Simulation summary

- R-3m Sb(0001) on P21 HfZrO4(001) [ferroelectric hafnia (100)]: r2SCAN+rVV10 minimum atom–atom distance between film and substrate 3.08 Å, interfacial dipole -0.48 eV